Simulation summary

## Mg<sub>3</sub>AgSb<sub>3</sub> (P3m1)
r²SCAN+rVV10 results
unit cell volume: 1958 Å³
number of formula units Z: 11